Simulation summary

compound, symmetry, method, κC/(κP + κC) at T = 300 K (r2SCAN+U phonon BTE) [%], "mean relative phonon linewidth at 300 K (BTE, r2SCAN+U) [%]"
CaCuF4, I4/mcm, Boltzmann equation in r2SCAN+U, 10.39, 3.01